Simulation summary

Within PBEsol+DMFT at 600 K with a fixed double counting, Hf2Ni9Ge (R3m) is found to have a percentage of magnetic-ion-derived states at the poorer edge of the DMFT gap E_g, reported as 0 if E_g is zero or set by a wide band of 0.00 % and an electronic heat capacity coefficient by DMFT of 19 mJ/(mol K²). Within r²SCAN+DMFT at 600 K with a fixed double counting, NiFeS4 (P21/c) is found to have a percentage of magnetic-ion-derived states at the poorer edge of the DMFT gap E_g, reported as 0 if E_g is zero or set by a wide band of 0.00 % and an electronic heat capacity coefficient by DMFT of 21.18 mJ/(mol K²). LuVGe (I4/mmm) (double counting: fixed, bands: r2scan, kelvin: 600) was studied in r²SCAN+DMFT at 600 K with a fixed double counting, where its percentage of magnetic-ion-derived states at the poorer edge of the DMFT gap E_g, reported as 0 if E_g is zero or set by a wide band equals 0.00 % and its electronic heat capacity coefficient by DMFT equals 12.9 mJ/(mol K²). Within PBEsol+DMFT at 600 K with a fixed double counting, Y11Ni4In9 (Cmmm) is found to have a percentage of magnetic-ion-derived states at the poorer edge of the DMFT gap E_g, reported as 0 if E_g is zero or set by a wide band of 0.00 % and an electronic heat capacity coefficient by DMFT of 29 mJ/(mol K²). Hf6NiAl2 (P-62m) was studied in r²SCAN+DMFT at 600 K with a fixed double counting, where its percentage of magnetic-ion-derived states at the poorer edge of the DMFT gap E_g, reported as 0 if E_g is zero or set by a wide band equals 0.00 % and its electronic heat capacity coefficient by DMFT equals 19.26 mJ/(mol K²). Within PBEsol+DMFT at 600 K with a fixed double counting, Zr4Ti3 (P63/m) is found to have a percentage of magnetic-ion-derived states at the poorer edge of the DMFT gap E_g, reported as 0 if E_g is zero or set by a wide band of 0.00 % and an electronic heat capacity coefficient by DMFT of 19.95 mJ/(mol K²). Within PBEsol+DMFT at 600 K with a fixed double counting, VNiB (Cmcm) (double counting: fixed, bands: pbesol, kelvin: 600) is found to have a percentage of magnetic-ion-derived states at the poorer edge of the DMFT gap E_g, reported as 0 if E_g is zero or set by a wide band of 0.00 % and an electronic heat capacity coefficient by DMFT of 6.3 mJ/(mol K²). Within PBEsol+DMFT at 600 K, Co2TaO6 (P-31m) (double counting: following, bands: pbesol, kelvin: 600) is found to have a percentage of magnetic-ion-derived states at the poorer edge of the DMFT gap E_g, reported as 0 if E_g is zero or set by a wide band of 0.00 % and an electronic heat capacity coefficient by DMFT of 48.6 mJ/(mol K²). Within r²SCAN+DMFT at 600 K with a fixed double counting, Ni2Pd3 (P-3m1) (double counting: fixed, bands: r2scan, kelvin: 600) is found to have a percentage of magnetic-ion-derived states at the poorer edge of the DMFT gap E_g, reported as 0 if E_g is zero or set by a wide band of 0.00 % and an electronic heat capacity coefficient by DMFT of 75.5 mJ/(mol K²). Within r²SCAN+DMFT at 600 K with a fixed double counting, Ti4MnInGaAl (Pmmm) (double counting: fixed, bands: r2scan, kelvin: 600) is found to have a percentage of magnetic-ion-derived states at the poorer edge of the DMFT gap E_g, reported as 0 if E_g is zero or set by a wide band of 0.00 % and an electronic heat capacity coefficient by DMFT of 43.2 mJ/(mol K²). Ti8C5 (R-3m) was studied in r²SCAN+DMFT at 600 K with a fixed double counting, where its percentage of magnetic-ion-derived states at the poorer edge of the DMFT gap E_g, reported as 0 if E_g is zero or set by a wide band equals 0.00 % and its electronic heat capacity coefficient by DMFT equals 6.9 mJ/(mol K²). Within r²SCAN+DMFT at 600 K with a fixed double counting, LiScMg2Cr4Si4 (P4/nmm) is found to have a percentage of magnetic-ion-derived states at the poorer edge of the DMFT gap E_g, reported as 0 if E_g is zero or set by a wide band of 0.00 % and an electronic heat capacity coefficient by DMFT of 58 mJ/(mol K²).